Computed values

r2SCAN run on LaPO₄ (space group P6₂22, No. 180), 300 K finished: frequency below which phonons contribute 50% of κL = 53 cm-1, frequency below which phonons contribute 90% of κL = 157 cm-1